Simulation summary

amorphous germanium-antimony-tellurium-sulfur (35 at.% Ge, 21 at.% Sb, 13 at.% Te and 31 at.% S) | r2SCAN with HSE06's shift (remark: a learned potential made the glass) | index of refraction at 1550 nm: 4.099
amorphous Si43Se57 | r2SCAN with HSE06's shift (remark: a learned potential made the glass) | index of refraction at 1550 nm: 2.308
amorphous silicon-arsenic-tellurium (6 at.% Si, 35 at.% As and 59 at.% Te) | r2SCAN with HSE06's shift (remark: a learned potential made the glass) | index of refraction at 1550 nm: 4.250
amorphous germanium-tellurium (22 at.% Ge and 78 at.% Te) | r2SCAN with HSE06's shift (remark: a learned potential made the glass) | index of refraction at 1550 nm: 4.508
amorphous germanium-antimony-selenium (21 at.% Ge, 6 at.% Sb and 73 at.% Se) | r2SCAN with HSE06's shift (remark: a learned potential made the glass) | index of refraction at 1550 nm: 2.574
amorphous gallium-silicon-tellurium (8 at.% Ga, 29 at.% Si and 63 at.% Te) | r2SCAN with HSE06's shift (remark: a learned potential made the glass) | index of refraction at 1550 nm: 2.913
amorphous germanium-arsenic-selenium (35 at.% Ge, 24 at.% As and 41 at.% Se) | r2SCAN with HSE06's shift (remark: a learned potential made the glass) | index of refraction at 1550 nm: 3.200
amorphous germanium-tellurium-selenium (41 at.% Ge, 50 at.% Te and 9 at.% Se) | r2SCAN with HSE06's shift (remark: a learned potential made the glass) | index of refraction at 1550 nm: 4.353
amorphous germanium-silicon-selenium (34 at.% Ge, 31 at.% Si and 35 at.% Se) | r2SCAN with HSE06's shift (remark: a learned potential made the glass) | index of refraction at 1550 nm: 3.301
amorphous Sb27Ge16Se57 | r2SCAN with HSE06's shift (remark: a learned potential made the glass) | index of refraction at 1550 nm: 3.326
amorphous silver-tellurium-selenium (5 at.% Ag, 25 at.% Te and 70 at.% Se) | r2SCAN with HSE06's shift (remark: a learned potential made the glass) | index of refraction at 1550 nm: 3.945
amorphous arsenic-antimony-tellurium (16 at.% As, 44 at.% Sb and 40 at.% Te) | r2SCAN with HSE06's shift (remark: a learned potential made the glass) | index of refraction at 1550 nm: 5.407
amorphous germanium-tellurium-selenium (15 at.% Ge, 10 at.% Te and 75 at.% Se) | r2SCAN with HSE06's shift (remark: a learned potential made the glass) | index of refraction at 1550 nm: 2.725
amorphous arsenic-tellurium (36 at.% As and 64 at.% Te) | r2SCAN with HSE06's shift (remark: a learned potential made the glass) | index of refraction at 1550 nm: 4.533
amorphous As45S55 | r2SCAN with HSE06's shift (remark: a learned potential made the glass) | index of refraction at 1550 nm: 2.541